DFT results

Q: What does r²SCAN with HSE06 band edges give for N on O's site in pyrochlore La2Hf2O7 (Fd-3m) (site 8a at 0.12 0.12 0.12, in the growth that favours it most)?
A: The charge-state -1 formation energy (EF at the VB maximum) is 3.94 eV.

Q: What does r²SCAN+rVV10 give for Ca₄SbAsI₂ (P2/m)?
A: The average Bader volume per Ca atom is 15.3 Å^3, the average Bader volume per Sb atom is 51.0 Å^3, the average Bader volume per As atom is 44.7 Å^3 and the average Bader volume per I atom is 50.7 Å^3.

Task: estimate the DFT-r2SCAN result for Ta₅W₆Mo (Immm).
Answer: nearest-neighbour bond length d(W–Mo) 2.76 angstrom and nearest-neighbour bond length d(Ta–W) 2.77 angstrom

Q: What does r²SCAN+rVV10 give for RbSnCl₃ (Pnma)?
A: The calculated band gap Eg is 3.4 eV.

Q: What does DFT-HSE06 give for Ca₂Sn₃GeP₄ (R3̄m)?
A: The calculated band gap Eg is 0.0 eV.

Task: estimate the DFT-r2SCAN result for BiAlO₃ (R3m).
Answer: average electron effective mass 0.32 m0

Q: What does DFT-r2SCAN give for the (100) surface of Eu2CN2Cl2 (C2/m) (14.2 Å film)?
A: The E_surf is 0.8 J/m².

Task: estimate the DFT-r2SCAN result for KCOF₃ (P2₁/c).
Answer: E_f -2.1 eV atom⁻¹